At the r2SCAN level, CaMgSc2 (P4mm) shows a plasma energy ħω_p of 2.62 eV, a vF,rms of 3.10 ×10⁵ m/s, a product of resistivity and mean free path of 23.5 ×10⁻¹⁶ Ω m², a ħω_p,min of 2.04 eV, a largest principal value of ωp of 2.87 eV and a resistivity–mean free path product along the best axis of 20.6 ×10⁻¹⁶ Ω m².

At the r2SCAN level, Ge3Pt9Tb2 (C2/c) shows a plasma energy ħω_p of 1.90 eV, a vF,rms of 2.61 ×10⁵ m/s, a product of resistivity and mean free path of 39.7 ×10⁻¹⁶ Ω m², a ħω_p,min of 1.48 eV, a largest principal value of ωp of 2.12 eV and a resistivity–mean free path product along the best axis of 33.1 ×10⁻¹⁶ Ω m².

According to r2SCAN, Ba2Ge4PdPt3 (P-4m2) has a plasma energy ħω_p of 4.09 eV, a vF,rms of 5.22 ×10⁵ m/s, a product of resistivity and mean free path of 16.2 ×10⁻¹⁶ Ω m², a ħω_p,min of 2.63 eV, a largest principal value of ωp of 4.65 eV and a resistivity–mean free path product along the best axis of 12.1 ×10⁻¹⁶ Ω m².

According to r2SCAN, Ag4CaIn2Zn (R-3m) has a plasma energy ħω_p of 6.51 eV, a vF,rms of 10.0 ×10⁵ m/s, a product of resistivity and mean free path of 11.9 ×10⁻¹⁶ Ω m², a ħω_p,min of 5.66 eV, a largest principal value of ωp of 6.90 eV and a resistivity–mean free path product along the best axis of 10.7 ×10⁻¹⁶ Ω m².

According to r2SCAN+rVV10, Bi9La2Sr (P4/mmm) has a plasma energy ħω_p of 5.44 eV, a vF,rms of 8.06 ×10⁵ m/s, a product of resistivity and mean free path of 14.5 ×10⁻¹⁶ Ω m², a ħω_p,min of 4.72 eV, a largest principal value of ωp of 5.76 eV and a resistivity–mean free path product along the best axis of 13.2 ×10⁻¹⁶ Ω m².

At the r2SCAN level, Rh2Ti3Zn (P-3m1) shows a plasma energy ħω_p of 4.19 eV, a vF,rms of 3.66 ×10⁵ m/s, a product of resistivity and mean free path of 10.7 ×10⁻¹⁶ Ω m², a ħω_p,min of 3.77 eV, a largest principal value of ωp of 4.38 eV and a resistivity–mean free path product along the best axis of 10.1 ×10⁻¹⁶ Ω m².

According to r2SCAN, Al2MgZn2 (I4/mmm) has a plasma energy ħω_p of 7.06 eV, a vF,rms of 11.8 ×10⁵ m/s, a product of resistivity and mean free path of 12.3 ×10⁻¹⁶ Ω m², a ħω_p,min of 4.32 eV, a largest principal value of ωp of 8.09 eV and a resistivity–mean free path product along the best axis of 9.59 ×10⁻¹⁶ Ω m².

At the r2SCAN level, iridium monoboride (IrB) (P4/nmm) shows a plasma energy ħω_p of 5.21 eV, a vF,rms of 6.21 ×10⁵ m/s, a product of resistivity and mean free path of 11.6 ×10⁻¹⁶ Ω m², a ħω_p,min of 3.42 eV, a largest principal value of ωp of 5.90 eV and a resistivity–mean free path product along the best axis of 9.16 ×10⁻¹⁶ Ω m².

At the r2SCAN+rVV10 level, Bi2CsTl6 (P4/mmm) shows a plasma energy ħω_p of 3.85 eV, a vF,rms of 5.97 ×10⁵ m/s and a product of resistivity and mean free path of 22.0 ×10⁻¹⁶ Ω m².

At the r2SCAN level, S5SiY6 (C2/m) shows a plasma energy ħω_p of 4.76 eV, a vF,rms of 7.24 ×10⁵ m/s, a product of resistivity and mean free path of 16.5 ×10⁻¹⁶ Ω m², a ħω_p,min of 4.57 eV, a largest principal value of ωp of 4.95 eV and a resistivity–mean free path product along the best axis of 15.6 ×10⁻¹⁶ Ω m².

According to r2SCAN, RuScZn (Imma) has a plasma energy ħω_p of 4.24 eV, a vF,rms of 3.94 ×10⁵ m/s, a product of resistivity and mean free path of 11.7 ×10⁻¹⁶ Ω m², a ħω_p,min of 4.13 eV, a largest principal value of ωp of 4.34 eV and a resistivity–mean free path product along the best axis of 10.6 ×10⁻¹⁶ Ω m².

According to r2SCAN, Fe4MgV (F-43m) has a plasma energy ħω_p of 3.92 eV, a vF,rms of 5.00 ×10⁵ m/s, a product of resistivity and mean free path of 17.6 ×10⁻¹⁶ Ω m² and a transport spin polarisation of 63 %.

At the r2SCAN level, Ti3Fe4P4 (Immm) shows a plasma energy ħω_p of 1.73 eV, a vF,rms of 1.55 ×10⁵ m/s, a product of resistivity and mean free path of 27.5 ×10⁻¹⁶ Ω m², a ħω_p,min of 1.37 eV, a largest principal value of ωp of 2.13 eV and a resistivity–mean free path product along the best axis of 19.9 ×10⁻¹⁶ Ω m².

At the r2SCAN level, Al4Co5V (P4/mmm) shows a plasma energy ħω_p of 2.50 eV, a vF,rms of 2.30 ×10⁵ m/s, a product of resistivity and mean free path of 21.1 ×10⁻¹⁶ Ω m², a ħω_p,min of 1.90 eV, a largest principal value of ωp of 2.75 eV and a resistivity–mean free path product along the best axis of 17.8 ×10⁻¹⁶ Ω m².

At the r2SCAN level, GeIn5La6 (Cmmm) shows a plasma energy ħω_p of 3.05 eV, a vF,rms of 3.76 ×10⁵ m/s, a product of resistivity and mean free path of 22.9 ×10⁻¹⁶ Ω m², a ħω_p,min of 2.53 eV, a largest principal value of ωp of 3.31 eV and a resistivity–mean free path product along the best axis of 19.9 ×10⁻¹⁶ Ω m².

At the r2SCAN level, TaCoNiRh (Pmmm) shows a plasma energy ħω_p of 3.47 eV, a vF,rms of 4.64 ×10⁵ m/s, a product of resistivity and mean free path of 21.4 ×10⁻¹⁶ Ω m², a ħω_p,min of 3.09 eV, a largest principal value of ωp of 3.72 eV and a resistivity–mean free path product along the best axis of 19.3 ×10⁻¹⁶ Ω m².

According to r2SCAN+rVV10, Ag5Br7 (P-1) has a plasma energy ħω_p of 2.07 eV, a vF,rms of 2.78 ×10⁵ m/s, a product of resistivity and mean free path of 34.6 ×10⁻¹⁶ Ω m², a ħω_p,min of 0.69 eV, a largest principal value of ωp of 3.41 eV and a resistivity–mean free path product along the best axis of 13.3 ×10⁻¹⁶ Ω m².

According to r2SCAN, AlCa2OSc (P4/mmm) has a plasma energy ħω_p of 1.06 eV, a vF,rms of 2.06 ×10⁵ m/s, a product of resistivity and mean free path of 99.5 ×10⁻¹⁶ Ω m², a ħω_p,min of 0.95 eV, a largest principal value of ωp of 1.11 eV and a resistivity–mean free path product along the best axis of 94.9 ×10⁻¹⁶ Ω m².

At the r2SCAN level, Al5Mg (Amm2) shows a plasma energy ħω_p of 9.83 eV, a vF,rms of 12.9 ×10⁵ m/s, a product of resistivity and mean free path of 6.95 ×10⁻¹⁶ Ω m², a ħω_p,min of 9.36 eV, a largest principal value of ωp of 10.43 eV and a resistivity–mean free path product along the best axis of 6.29 ×10⁻¹⁶ Ω m².

According to r2SCAN, InMgPd (Pnma) has a plasma energy ħω_p of 5.76 eV, a vF,rms of 8.44 ×10⁵ m/s, a product of resistivity and mean free path of 13.4 ×10⁻¹⁶ Ω m², a ħω_p,min of 5.26 eV, a largest principal value of ωp of 6.49 eV and a resistivity–mean free path product along the best axis of 11.1 ×10⁻¹⁶ Ω m².

At the r2SCAN level, Au3GeMg4 (P4/mmm) shows a plasma energy ħω_p of 8.13 eV, a vF,rms of 12.5 ×10⁵ m/s, a product of resistivity and mean free path of 9.77 ×10⁻¹⁶ Ω m², a ħω_p,min of 7.18 eV, a largest principal value of ωp of 8.57 eV and a resistivity–mean free path product along the best axis of 9.00 ×10⁻¹⁶ Ω m².

At the r2SCAN+rVV10 level, Pd5SbSe2 (I4/mmm) shows a plasma energy ħω_p of 3.99 eV, a vF,rms of 4.52 ×10⁵ m/s, a product of resistivity and mean free path of 14.4 ×10⁻¹⁶ Ω m², a ħω_p,min of 2.43 eV, a largest principal value of ωp of 4.57 eV and a resistivity–mean free path product along the best axis of 11.0 ×10⁻¹⁶ Ω m².

At the r2SCAN level, Ca8Pd2Pt (Cm) shows a plasma energy ħω_p of 2.56 eV, a vF,rms of 4.21 ×10⁵ m/s, a product of resistivity and mean free path of 33.2 ×10⁻¹⁶ Ω m², a ħω_p,min of 2.32 eV, a largest principal value of ωp of 2.76 eV and a resistivity–mean free path product along the best axis of 27.5 ×10⁻¹⁶ Ω m².

At the r2SCAN level, Al11Zr5 (P4mm) shows a plasma energy ħω_p of 3.33 eV, a vF,rms of 4.80 ×10⁵ m/s, a product of resistivity and mean free path of 22.7 ×10⁻¹⁶ Ω m², a ħω_p,min of 1.90 eV, a largest principal value of ωp of 3.86 eV and a resistivity–mean free path product along the best axis of 17.0 ×10⁻¹⁶ Ω m².

At the r2SCAN level, Ga5Ti6W (C2/m) shows a plasma energy ħω_p of 2.50 eV, a vF,rms of 2.24 ×10⁵ m/s, a product of resistivity and mean free path of 18.6 ×10⁻¹⁶ Ω m², a ħω_p,min of 2.24 eV, a largest principal value of ωp of 2.67 eV and a resistivity–mean free path product along the best axis of 16.5 ×10⁻¹⁶ Ω m².

According to r2SCAN, V2NiRh3 (Cmmm) has a plasma energy ħω_p of 4.08 eV, a vF,rms of 3.32 ×10⁵ m/s, a product of resistivity and mean free path of 11.1 ×10⁻¹⁶ Ω m², a ħω_p,min of 3.60 eV, a largest principal value of ωp of 4.62 eV and a resistivity–mean free path product along the best axis of 9.40 ×10⁻¹⁶ Ω m².

At the r2SCAN level, Pt9RhSn2 (P4/mmm) shows a plasma energy ħω_p of 3.58 eV, a vF,rms of 3.01 ×10⁵ m/s, a product of resistivity and mean free path of 13.7 ×10⁻¹⁶ Ω m², a ħω_p,min of 2.65 eV, a largest principal value of ωp of 3.97 eV and a resistivity–mean free path product along the best axis of 11.7 ×10⁻¹⁶ Ω m².

At the r2SCAN level, Mg3Ga (Pm-3m) shows a plasma energy ħω_p of 7.77 eV, a vF,rms of 11.2 ×10⁵ m/s and a product of resistivity and mean free path of 9.36 ×10⁻¹⁶ Ω m².

At the r2SCAN level, Al4CaHfNi2 (Amm2) shows a plasma energy ħω_p of 3.59 eV, a vF,rms of 4.24 ×10⁵ m/s, a product of resistivity and mean free path of 18.0 ×10⁻¹⁶ Ω m², a ħω_p,min of 2.57 eV, a largest principal value of ωp of 4.66 eV and a resistivity–mean free path product along the best axis of 11.4 ×10⁻¹⁶ Ω m².

According to r2SCAN, FeCo3 (P-1) has a plasma energy ħω_p of 7.37 eV, a vF,rms of 5.59 ×10⁵ m/s, a product of resistivity and mean free path of 6.77 ×10⁻¹⁶ Ω m², a ħω_p,min of 7.29 eV, a largest principal value of ωp of 7.50 eV and a resistivity–mean free path product along the best axis of 6.10 ×10⁻¹⁶ Ω m².

At the r2SCAN level, CoFe5Pt2 (I4/mmm) shows a plasma energy ħω_p of 6.02 eV, a vF,rms of 5.54 ×10⁵ m/s, a product of resistivity and mean free path of 9.95 ×10⁻¹⁶ Ω m², a ħω_p,min of 5.82 eV, a largest principal value of ωp of 6.41 eV and a resistivity–mean free path product along the best axis of 9.81 ×10⁻¹⁶ Ω m².

At the r2SCAN level, Ni7Pt3 (C2/m) shows a plasma energy ħω_p of 5.65 eV, a vF,rms of 3.66 ×10⁵ m/s, a product of resistivity and mean free path of 7.45 ×10⁻¹⁶ Ω m², a ħω_p,min of 5.43 eV, a largest principal value of ωp of 6.05 eV and a resistivity–mean free path product along the best axis of 6.43 ×10⁻¹⁶ Ω m².